crystal  space group  method  bulk modulus B [GPa]
YMn2O6  P-31m  DFT-r2SCAN  173